Simulation summary

Calculations on tetragonal Co2 Ge1 La2 Si1 (space group P4mm, tetragonal) with r2SCAN yield a ΔE_hull of 56 meV atom⁻¹, a cohesion energy of 4.92 eV atom⁻¹, a density of states at the Fermi energy of 0.37 per eV per atom, a γ_bare of 5.28 mJ/(mol K²) and a ρ_calc of 6.71 g/cm³.

Calculations on ScHf3Zr2N6 (space group C2/m) with r2SCAN yield a ΔE_hull of 31 meV atom⁻¹, a cohesion energy of 7.25 eV atom⁻¹, a density of states at the Fermi energy of 0.28 per eV per atom, a γ_bare of 7.8 mJ/(mol K²), a ρ_calc of 10 g/cm³ and a ΔE_f with SOC of -1.983 eV atom⁻¹.

Calculations on hexagonal zirconium cobalt carbide (ZrCoC) (space group P-62m, hexagonal) with r2SCAN yield a ΔE_hull of 344 meV atom⁻¹, a cohesion energy of 6.34 eV atom⁻¹, a density of states at the Fermi energy of 0.25 per eV per atom, a γ_bare of 1.77 mJ/(mol K²) and a ρ_calc of 7.86 g/cm³.

With r2SCAN, we obtain for orthorhombic intermetallic La4RhPt3 (space group Pmm2, orthorhombic) a ΔE_hull of 5 meV atom⁻¹, a cohesion energy of 5.93 eV atom⁻¹, a density of states at the Fermi energy of 0.67 per eV per atom, a γ_bare of 12.72 mJ/(mol K²), a ρ_calc of 10.38 g/cm³ and a ΔE_f with SOC of -1.122 eV atom⁻¹.